Calculated properties

formula, space group, theory, result
intermetallic RhHg2, P4/mmm, r2SCAN+rVV10, cell volume V 62.79 Å³; number of atoms in the cell 3
Y2Cu2In, Immm, DFT (PBEsol), unit cell volume 204.5 Å³; number of formula units Z 2
intermetallic ScVFe2, P4/mmm, vdW-DF3-opt2, cell volume (4 atoms) 51.66 Å³; volume per atom 12.91 Å³
barium titanium niobium oxide (Ba2TiNbO6), Fm-3m, DFT (PBE), unit-cell volume (40 atoms) 540.0 Å³; volume per atom 13.50 Å³
LaMnAs, P4/nmm, BEEF-vdW, unit cell volume (6 atoms) 127.8 Å³
YCu6Sb, P4/mmm, r2SCAN meta-GGA, cell volume (8 atoms) 122.0 Å³; volume per atom 15.24 Å³
Cs2NaCoC6N6, Fm-3m, PET-OMat-S (machine-learned potential), volume of the conventional unit cell 1341 Å³; number of formula units Z 4
LaNiPdSnAs, P4/nmm, r2SCAN meta-GGA, volume of the conventional unit cell (Z = 2) 198.8 Å³